Compound  Space group  Method  Remark  Result
CuAl5S8  F-43m, No. 216  HSE06  -  calculated least direct gap 2.51 eV; calculated band gap with spin-orbit coupling 2.47 eV
SrRuRhP2  I-4m2  HSE06  without LO-TO splitting  top optical phonon 413 cm-1
Na2TiSe3  C2/m, No. 12  r2SCAN  -  electrons per atom (filled shells, Ti 3d) 2.5; band centre from the valence band top (filled shells, Ti 3d) -2.49 eV; electrons per atom (filled shells, Se 4p) 4.9; band centre from the valence band top (filled shells, Se 4p) -2.15 eV
Ca3Rh2In3  P-62m, No. 189  r2SCAN  -  width of hyperbolic range 0.00 eV; mean interband ε2 from 800 to 2500 nm 24
Sc6C3Se2  C2/m  r2SCAN  metallic, and in good metals electrons carry most of the heat  bulk over shear modulus 1.46; longitudinal sound speed 6.93 km/s; transverse sound speed 4.15 km/s; mean sound speed 4.59 km/s; Debye temperature 529 K; minimum lattice thermal conductivity 1.3 W/(m K)
BeSiAsP  Cc  HSE06 + SOC  -  undoped conductivity over relaxation time (best conducting, 900 K) 0.00042 ×10¹⁸ per Ω m s; undoped conductivity over relaxation time (second, 900 K) 0.00036 ×10¹⁸ per Ω m s; undoped conductivity over relaxation time (third, 900 K) 0.00030 ×10¹⁸ per Ω m s
AlInAs2(100) [zincblende (110)] on GaSb(110)  -  r2SCAN+rVV10 with HSE06 band edges  not checked against measurements  valence offset (film less substrate) -0.91 eV; conduction offset (film less substrate) -0.13 eV
Pu(SO4)2  R3, No. 146  r2SCAN+U  -  volume 16.4 Å³/atom